- ordered HgSe0.5S0.25Te0.25 in #6: Stillinger-Weber (force field) cell volume 228.7 Å³, number of atoms in the cell 8, volume per atom 28.59 Å³
- TaCuLi2Se4 in #111: r2SCAN+rVV10 cell volume 212.7 Å³, number of formula units Z 1
- Ca4SiGe3 in #8: r2SCAN meta-GGA cell volume 390.1 Å³, number of formula units Z 2, volume per atom 24.38 Å³
- Sr2TiPbO6 in P4/mmm: DFT (PBEsol) cell volume 134.1 Å³, number of atoms in the cell 10, volume per atom 13.41 Å³
- cadmium thiogallate (Ga2CdS4): DFT (PBEsol) cell volume 309.4 Å³, number of formula units Z 2
- Au3Lu2Na in #123: r2SCAN meta-GGA cell volume 131.2 Å³, number of formula units Z 1
- CSi3 in #160: DFT-LDA cell volume (hexagonal axes, Z = 3) 169.3 Å³
- CoIn2Se4 in I-42m: r2SCAN+rVV10 cell volume 373.5 Å³, number of formula units Z 2, volume per atom 26.68 Å³
- V2Ca3O7 in #36: PBE+U cell volume 578.9 Å³, number of atoms in the cell 48
- Sn2La3O in #62: r2SCAN meta-GGA cell volume 740.6 Å³, number of atoms in the cell 24, volume per atom 30.86 Å³
- GaCuLaSrO5 in #8: r2SCAN+U cell volume 488.9 Å³, number of atoms in the cell 36
- In3SbP2As2 in #38: DFT (PBEsol) cell volume 446.5 Å³, number of atoms in the cell 16